DFT results

RbCuO [I4/mmm, #139]
functional: HSE06
unit-cell volume (Z = 8): 536.2 Å³

LiCa$_{4}$B$_{3}$N$_{6}$ [Im$\bar{3}$m, #229]
functional: LDA
cell volume V: 336.0 Å³
number of formula units Z: 2
volume per atom: 12.00 Å³

Rh$_{21}$NiPt$_{2}$ [Immm, #71]
functional: PBEsol
cell volume: 648.9 Å³
number of atoms in the cell: 48

Sr$_{2}$NbN$_{3}$ [C2/c, #15]
functional: PBEsol
volume of the conventional unit cell (Z = 8): 829.1 Å³

ScMoB$_{3}$ [Cmcm, #63]
functional: r2SCAN
cell volume V: 198.8 Å³
number of formula units Z: 4
volume per atom: 9.940 Å³

MgTiO3 [C2/c]
functional: rigid-ion Morse (force field)
cell volume V (40 atoms): 479.2 Å³

chalcopyrite ZnGeAs2 [I-42d]
functional: r²SCAN0
cell volume (Z = 4): 356.0 Å³

Rb$_{2}$Mg$_{3}$NbF$_{12}$ [R$\bar{3}$m, #166]
functional: r2SCAN
unit-cell volume (hexagonal axes): 837.0 Å³
number of formula units Z: 3

ferrous selenate (FeSeO$_{4}$) [Pmn2$_{1}$, #31]
functional: PBEsol
remark: not the ground state
cell volume (12 atoms): 139.4 Å³
volume per atom: 11.62 Å³

BaLaAuO4 [I4mm]
functional: r²SCAN+D4
volume of the unit cell (Z = 2): 223.4 Å³

FePd$_{2}$Cu [I4/mmm, #139]
functional: r2SCAN
volume of the unit cell (8 atoms): 108.0 Å³

Cd$_{2}$Zn$_{2}$Te$_{3}$Se [R3m, #160]
functional: LDA
unit-cell volume (hexagonal axes): 685.3 Å³
number of formula units Z: 3